DFT results

Ca2GaON [P4/nmm], (110) surface / r²SCAN / vacuum work function 2.97 eV
FeLiS₂ [Cm] / r²SCAN / E_f -0.91 eV atom⁻¹
CaOs2Si2 [I4/mmm] / PBEsol / phonon-limited resistivity along the most conductive direction at room temperature 15.13 μΩ·cm / ratio of the largest to the smallest principal resistivity 5.03 / phonon-limited electrical resistivity at 77 K from the Ziman formula 3.17 μΩ·cm / temperature coefficient of the phonon-limited resistivity at room temperature 0.37 % per K / τ_Drude(300 K) 17.2 fs / plasma frequency (PBEsol) 3.71 eV
ordered InTe₀.₅Se₀.₅ [Cm], 2D sheet, 1 monolayer / PET-OMat-S+D3(BJ) (machine-learned potential) / cleavage energy 0.31 J m-2